## Sr2ZrIrO6 (P4/mmm)
DFT (LDA) results
remark: doubtful
net magnetisation: 0.40 μB per formula unit

## vanadium pentoxide (Cmcm)
r²SCAN+rVV10 results
magnetic moment: 0.00 μB/formula unit